DFT results

Calculations on BSb [F4̄3m] with PET-OMat-S+D3(BJ) (machine-learned potential) yield a volume of the unit cell (8 atoms) of 142.5 Å³ and a volume per atom of 17.81 Å³.
With PBEsol, we obtain for AlV₃NbTa [R3m] a cell volume (hexagonal axes) of 266.8 Å³ and a number of atoms in the cell of 18.
Calculations on Al₈AgCuNi₂Pt₄ [Imm2] with r2SCAN yield a unit-cell volume (Z = 2) of 440.5 Å³.
Calculations on Ga₄NAs₂P [P3m1] with PBEsol yield a volume of the conventional unit cell (Z = 1) of 152.5 Å³.
Calculations on ZnAgSc₂Ba [I4mm] with HSE06 yield a unit-cell volume of 278.0 Å³ and a number of atoms in the cell of 10.
Calculations on TaTiSi [P4/nmm] with HSE06 yield a unit cell volume of 98.57 Å³ and a number of atoms in the cell of 6.
With r2SCAN, we obtain for Hf3CuO [Cmcm] a conventional cell volume of 315.0 Å³, a number of formula units Z of 4 and a volume per atom of 15.75 Å³.
Calculations on Hf2TiRu3Fe3Si3 [Imm2] with PBEsol yield a cell volume V of 313.3 Å³ and a number of formula units Z of 2.
Calculations on HfKTe₂ [R3m] with r2SCAN yield a unit cell volume (hexagonal axes, Z = 3) of 373.9 Å³.
Calculations on FeCo5 [Cmmm] with EAM (force field) yield a volume of the conventional unit cell (12 atoms) of 134.6 Å³ and a volume per atom of 11.22 Å³.
With r2SCAN, we obtain for Ra2ZrSnO6 [Fm-3m] a cell volume of 596.8 Å³, a number of atoms in the cell of 40 and a volume per atom of 14.92 Å³.
Calculations on AlIr₂W [P4/mmm] with r2SCAN yield a cell volume of 56.54 Å³ and a number of formula units Z of 1.
Calculations on scheelite-type TcKO₄ with LDA yield a volume of the unit cell of 365.9 Å³ and a number of atoms in the cell of 24.
Calculations on Nb₂S₃Se [P3̄m1] with GFN1-xTB (tight binding) yield a cell volume of 199.9 Å³ and a number of formula units Z of 2.
Calculations on SrPbTi2O6 [P4/mmm] with PET-MAD-S 1.6 (machine-learned potential) yield a volume of the unit cell of 120.2 Å³ and a number of atoms in the cell of 10.
Calculations on Pt₂PdTa₃ [P4/mmm] with PBEsol yield a unit cell volume (Z = 1) of 95.11 Å³.
Calculations on RhMn [Pmma] with PBEsol (remark: not the ground state; doubtful) yield a volume of the conventional unit cell (Z = 2) of 47.74 Å³.
With r2SCAN, we obtain for SnZn₂GeN₄ [Pc] a volume of the unit cell of 198.7 Å³ and a number of formula units Z of 2.
Calculations on CdCo₂Si [P4/mmm] with PBE yield a volume of the unit cell of 51.07 Å³ and a number of atoms in the cell of 4.
With PBE, we obtain for Mo₂NdBaO₆ [P4/mmm] a cell volume of 131.9 Å³, a number of atoms in the cell of 10 and a volume per atom of 13.19 Å³.
Calculations on 15R-ZnS [R3m] with Stillinger-Weber (force field) yield a unit cell volume (hexagonal axes) of 592.4 Å³ and a number of formula units Z of 15.
Calculations on AuNaC₂N₂ [R3̄] with PBEsol yield a cell volume V (hexagonal axes, 54 atoms) of 916.8 Å³.
With PBE+D3(BJ), we obtain for LiInBr4 [Cmmm] a unit cell volume of 329.3 Å³, a number of formula units Z of 2 and a volume per atom of 27.44 Å³.
With PBEsol, we obtain for NaAg2AlCl6 [R3] a unit cell volume (hexagonal axes, 30 atoms) of 656.1 Å³.